DFT results

compound, case, theory, remark, result
"O-Hf glass (33.3 at.% Hf, balance O)", point defect Ga_Hf, HSE06, this method missed its lab check; a learned potential made the glass, SD of vertical charge transition level from E_VBM across defect sites (q: 0 → -1) 0.23 eV; SD of vertical charge transition level from E_VBM across defect sites (q: -2 → -1) 0.51 eV; SD of vertical charge transition level from E_VBM across defect sites (q: -2 → -3) 0.43 eV; SD of vertical charge transition level from E_VBM across defect sites (q: -3 → -2) 0.46 eV
"O-Hf-Si-N glass (18.2 at.% Hf, 18.2 at.% Si and 18.2 at.% N, balance O)", point defect N_O, HSE06, this method missed its lab check in oxides; a learned potential made the glass, SD of vertical charge transition level from E_VBM across defect sites (q: 0 → -1) 0.28 eV
"O-Zr-Al glass (18.2 at.% Zr and 18.2 at.% Al, balance O)", point defect Y_Zr, HSE06, this method missed its lab check; a learned potential made the glass; only 3 of 6 sites gave a value, SD of vertical charge transition level from E_VBM across defect sites (q: 0 → -1) 0.25 eV
amorphous Al2SiO5, Cu on Al's site, HSE06, this method missed its lab check; a learned potential made the glass; HSE06 spreads holes too much in silica; often inside a band, SD of vertical charge transition level from E_VBM across defect sites (q: -1 → -2) 0.64 eV
"O-Si-N glass (36.4 at.% Si and 18.2 at.% N, balance O)", point defect Ni_i, HSE06, this method missed its lab check in oxides; a learned potential made the glass; HSE06 spreads holes too much in silica, SD of vertical charge transition level from E_VBM across defect sites (q: +2 → +1) 0.38 eV; SD of vertical charge transition level from E_VBM across defect sites (q: 0 → +1) 0.90 eV
"O-Nb glass (28.6 at.% Nb, balance O)", point defect Al_Nb, HSE06, this method missed its lab check; a learned potential made the glass, SD of vertical charge transition level from E_VBM across defect sites (q: -1 → -2) 0.34 eV
"O-Si glass (33.3 at.% Si, balance O)", point defect Cl_i, HSE06, this method missed its lab check; a learned potential made the glass; HSE06 spreads holes too much in silica, SD of vertical charge transition level from E_VBM across defect sites (q: +1 → 0) 0.80 eV; SD of vertical charge transition level from E_VBM across defect sites (q: 0 → -1) 0.24 eV; SD of vertical charge transition level from E_VBM across defect sites (q: -1 → 0) 0.08 eV
"O-Na-Si glass (22.2 at.% Na and 22.2 at.% Si, balance O)", point defect Cr_Si, HSE06, this method missed its lab check; a learned potential made the glass; HSE06 spreads holes too much in silica; often inside a band, SD of vertical charge transition level from E_VBM across defect sites (q: 0 → -1) 0.39 eV
amorphous Al3O3N, H on O's site, HSE06, this method missed its lab check in oxides; a learned potential made the glass; only 3 of 6 sites gave a value; often inside a band, SD of vertical charge transition level from E_VBM across defect sites (q: 0 → -1) 0.24 eV
amorphous TiO2, In on Ti's site, HSE06, this method missed its lab check; a learned potential made the glass, SD of vertical charge transition level from E_VBM across defect sites (q: 0 → -1) 0.15 eV
"O-La-Al glass (20 at.% La and 20 at.% Al, balance O)", point defect Sb_Al, HSE06, this method missed its lab check; a learned potential made the glass, SD of vertical charge transition level from E_VBM across defect sites (q: +2 → +1) 0.25 eV; SD of vertical charge transition level from E_VBM across defect sites (q: +1 → +2) 0.42 eV; SD of vertical charge transition level from E_VBM across defect sites (q: +1 → 0) 0.30 eV; SD of vertical charge transition level from E_VBM across defect sites (q: 0 → +1) 0.20 eV; SD of vertical charge transition level from E_VBM across defect sites (q: -1 → 0) 0.50 eV
"O-W glass (25 at.% W, balance O)", point defect Ta_W, HSE06, this method missed its lab check; a learned potential made the glass, SD of vertical charge transition level from E_VBM across defect sites (q: 0 → -1) 0.26 eV
"O-In glass (40 at.% In, balance O)", point defect Mg_In, HSE06, this method missed its lab check; a learned potential made the glass; often inside a band, SD of vertical charge transition level from E_VBM across defect sites (q: 0 → -1) 0.39 eV
amorphous SrTiO3, interstitial Cl, HSE06, this method missed its lab check; a learned potential made the glass, SD of vertical charge transition level from E_VBM across defect sites (q: 0 → -1) 0.23 eV
"Si-N-O glass (40 at.% N and 20 at.% O, balance Si)", point defect Ta_Si, HSE06, this method missed its lab check in oxides; a learned potential made the glass, SD of vertical charge transition level from E_VBM across defect sites (q: +1 → 0) 0.57 eV; SD of vertical charge transition level from E_VBM across defect sites (q: 0 → +1) 0.40 eV; SD of vertical charge transition level from E_VBM across defect sites (q: 0 → -1) 0.44 eV; SD of vertical charge transition level from E_VBM across defect sites (q: -1 → 0) 0.80 eV
amorphous Al2O3, Pd on Al's site, HSE06, this method missed its lab check; a learned potential made the glass, SD of vertical charge transition level from E_VBM across defect sites (q: +1 → 0) 0.46 eV; SD of vertical charge transition level from E_VBM across defect sites (q: 0 → +1) 0.25 eV; SD of vertical charge transition level from E_VBM across defect sites (q: 0 → -1) 0.48 eV; SD of vertical charge transition level from E_VBM across defect sites (q: -1 → 0) 0.54 eV; SD of vertical charge transition level from E_VBM across defect sites (q: -2 → -1) 0.69 eV; SD of vertical charge transition level from E_VBM across defect sites (q: -3 → -2) 0.43 eV